DFT results

a learned potential, harmonic, on a structure that the potential relaxed and DFT didn't predicts that CrCs8FN9O5 in P1, no. 1 has a MLIP ratio of the top to the bottom of the first phonon gap (1 if gapless) of 1.06, a ZPE (MLIP) of 62.8 meV per atom and a vibrational entropy at 298 K from a machine-learning potential of 883 J/(mol K). DFT-r2SCAN predicts that Co2Ge2Y in I4/mmm, no. 139 has an E above hull of 0.0 meV per atom, a cohesive energy E_c of 4.82 eV per atom, a total DOS at the Fermi energy of 0.48 per eV per atom, a bare Sommerfeld coefficient of 5.70 mJ/(mol K²) and a calculated density of 7.40 g/cm3. DFT-r2SCAN gives Ge4Ni3PdSr2 in P-4m2, no. 115 an E above hull of 45 meV per atom, a cohesive energy E_c of 4.25 eV per atom, a total DOS at the Fermi energy of 0.53 per eV per atom, a bare Sommerfeld coefficient of 12.6 mJ/(mol K²) and a calculated density of 6.97 g/cm3. r2SCAN+rVV10, quasi-harmonic to first order, at constant pressure, with the electrons' part, if any predicts that tavorite-type vanadium fluorophosphate (V(PO4)F) has a constant-pressure heat capacity C_p at 300 K computed with the r2SCAN functional of 116.2 J/(mol K). DFT-r2SCAN gives Co12P7Zn2 in P-6, no. 174 an E above hull of 42 meV per atom, a cohesive energy E_c of 4.35 eV per atom, a total DOS at the Fermi energy of 0.36 per eV per atom, a bare Sommerfeld coefficient of 17.8 mJ/(mol K²) and a calculated density of 7.53 g/cm3. DFT-r2SCAN predicts that Gd4O12Zr3 in P-1, no. 2 has a vibrational entropy at 50 K of 25 J/(mol K), a vibrational entropy at 100 K of 97 J/(mol K), a vibrational entropy at 200 K of 256 J/(mol K), a vibrational entropy at 298 K of 393 J/(mol K), a vibrational entropy at 600 K of 686 J/(mol K) and a vibrational entropy at 1000 K of 918 J/(mol K). DFT-r2SCAN predicts that ordered Hf0.5Zr0.5O2 in I4_1/a, no. 88 has a vibrational entropy at 50 K of 4.5 J/(mol K), a vibrational entropy at 100 K of 15.3 J/(mol K), a vibrational entropy at 200 K of 38.7 J/(mol K), a vibrational entropy at 298 K of 59.1 J/(mol K), a vibrational entropy at 600 K of 103.8 J/(mol K) and a vibrational entropy at 1000 K of 140.1 J/(mol K). PBEsol+DMFT gives In3La3NiPt2 in P-62m, no. 189 a linear specific heat coefficient γ of 21.429 mJ/(mol K²). r2SCAN+rVV10 gives Cs3ThNp2Se6 in C2/m an E above hull of 4 meV per atom, a cohesive energy E_c of 4.69 eV per atom, a total DOS at the Fermi energy of 0.33 per eV per atom, a bare Sommerfeld coefficient of 9.2 mJ/(mol K²), a calculated density of 6.51 g/cm3 and a ΔH_f (incl. SOC) of -1.765 eV per atom. DFT-r2SCAN predicts that CaCo6Ga12 in R-3m, no. 166 has an E above hull of 122 meV per atom, a cohesive energy E_c of 3.54 eV per atom, a total DOS at the Fermi energy of 0.50 per eV per atom, a bare Sommerfeld coefficient of 22.2 mJ/(mol K²) and a calculated density of 7.16 g/cm3. PBEsol+DMFT predicts that Co3Ni in Pm-3m has a linear specific heat coefficient γ of 75.52 mJ/(mol K²). r2SCAN+rVV10 predicts that SSb2Se2 in R-3m, no. 166 has a vibrational entropy at 50 K of 36.5 J/(mol K), a vibrational entropy at 100 K of 90.0 J/(mol K), a vibrational entropy at 200 K of 165.0 J/(mol K), a vibrational entropy at 298 K of 212.5 J/(mol K), a vibrational entropy at 600 K of 298.0 J/(mol K) and a vibrational entropy at 1000 K of 361.5 J/(mol K). DFT-r2SCAN gives Ce3Rh2Si2 in Pbcm, no. 57 an E above hull of 0.0 meV per atom, a cohesive energy E_c of 5.50 eV per atom, a total DOS at the Fermi energy of 1.03 per eV per atom, a bare Sommerfeld coefficient of 16.94 mJ/(mol K²) and a calculated density of 7.64 g/cm3. DFT-r2SCAN predicts that Ir2MgNi in Cm, no. 8 has an E above hull of 110 meV per atom, a cohesive energy E_c of 5.29 eV per atom, a total DOS at the Fermi energy of 0.60 per eV per atom, a bare Sommerfeld coefficient of 5.60 mJ/(mol K²), a calculated density of 14.11 g/cm3 and a ΔH_f (incl. SOC) of -0.143 eV per atom. PBEsol+DMFT gives Co4PSi3Y2 in P4mm, no. 99 (under uniaxial strain of -2% in the [110] direction) a linear specific heat coefficient γ of 21.57 mJ/(mol K²). DFT-r2SCAN gives YAu6In in C2/m an E above hull of 29 meV per atom, a cohesive energy E_c of 3.81 eV per atom, a total DOS at the Fermi energy of 0.32 per eV per atom, a bare Sommerfeld coefficient of 6.00 mJ/(mol K²), a calculated density of 15.06 g/cm3 and a ΔH_f (incl. SOC) of -0.430 eV per atom. PBEsol+DMFT gives VIrSe4 in C2/m a linear specific heat coefficient γ of 34.320 mJ/(mol K²). DFT-r2SCAN predicts that SrLaAg10 in Pmmm has an E above hull of 20 meV per atom, a cohesive energy E_c of 3.04 eV per atom, a total DOS at the Fermi energy of 0.49 per eV per atom, a bare Sommerfeld coefficient of 13.8 mJ/(mol K²) and a calculated density of 8.43 g/cm3. DFT-r2SCAN predicts that the Pd5Ga2 phase has a reaction volume change ΔV/V_0 (elements → compound) of -9.16 %, a Δ_fH of -391.3 kJ/mol, an energy above competing phases of 0.476 kJ/mol, a tensile modulus of 154 GPa, a modulus of hydrostatic compression of 168 GPa and an elastic shear modulus of 57 GPa. PBEsol+DMFT gives CrNbP(10-10) in P-62m, no. 189 (film 22.1 angstroms in thickness) a linear specific heat coefficient γ of 10.905 mJ/(mol K²). DFT-r2SCAN predicts that Cu6Au5Ge in Immm has an E above hull of 34 meV per atom, a cohesive energy E_c of 3.71 eV per atom, a total DOS at the Fermi energy of 0.27 per eV per atom, a bare Sommerfeld coefficient of 7.7 mJ/(mol K²), a calculated density of 13.85 g/cm3 and a ΔH_f (incl. SOC) of -0.021 eV per atom. PBEsol+DMFT gives Cu3Mg2S4Te in R3m, no. 160 (under uniaxial strain of -1.5% in the [0001] direction) a linear specific heat coefficient γ of 14.17 mJ/(mol K²). DFT-r2SCAN predicts that TiTa5Ru6 in Immm has an E above hull of 34 meV per atom, a cohesive energy E_c of 7.32 eV per atom, a total DOS at the Fermi energy of 0.77 per eV per atom, a bare Sommerfeld coefficient of 21.7 mJ/(mol K²), a calculated density of 13.94 g/cm3 and a ΔH_f (incl. SOC) of -0.471 eV per atom. PBEsol+DMFT gives V3W2Al in P4/mmm a linear specific heat coefficient γ of 11.880 mJ/(mol K²). PET-OMAD-S (machine-learned potential) gives MoRh in P-6m2, no. 187 a S(298.15 K) of 66.30 J/(mol K). DFT-r2SCAN predicts that MnCu6Zn in P-6m2 has an E above hull of 30 meV per atom, a cohesive energy E_c of 3.54 eV per atom, a total DOS at the Fermi energy of 0.29 per eV per atom, a bare Sommerfeld coefficient of 5.44 mJ/(mol K²) and a calculated density of 8.58 g/cm3. DFT-r2SCAN gives CdCrMnS4 in Imma, no. 74 an E above hull of 30 meV per atom, a cohesive energy E_c of 3.72 eV per atom, a total DOS at the Fermi energy of 0.26 per eV per atom, a bare Sommerfeld coefficient of 4.34 mJ/(mol K²) and a calculated density of 4.17 g/cm3. DFT-r2SCAN gives YFeNi4 in P-6m2 an E above hull of 56 meV per atom, a cohesive energy E_c of 4.79 eV per atom, a total DOS at the Fermi energy of 0.72 per eV per atom, a bare Sommerfeld coefficient of 10.20 mJ/(mol K²) and a calculated density of 7.69 g/cm3. PET-OMAD-S (machine-learned potential) gives ordered Ba0.25Ca0.75Se in Pm-3m, no. 221 an average linear CTE at 300 K of 13.63 10⁻⁶/K, a macroscopic Grüneisen parameter at 300 K of 1.379, a Cp (300 K) of 49.12 J/(mol K) and a S(298.15 K) of 80.46 J/(mol K). PBEsol+DMFT predicts that PdCuO2 in R-3m has a linear specific heat coefficient γ of 17.496 mJ/(mol K²). DFT-r2SCAN gives CuNb3Rh4 in Pmma, no. 51 an E above hull of 29 meV per atom, a cohesive energy E_c of 6.02 eV per atom, a total DOS at the Fermi energy of 0.62 per eV per atom, a bare Sommerfeld coefficient of 11.68 mJ/(mol K²) and a calculated density of 10.49 g/cm3. DFT-r2SCAN gives Ga3GeTi12 in Pmmm, no. 47 an E above hull of 22 meV per atom, a cohesive energy E_c of 4.65 eV per atom, a total DOS at the Fermi energy of 0.88 per eV per atom, a bare Sommerfeld coefficient of 33.4 mJ/(mol K²) and a calculated density of 5.48 g/cm3.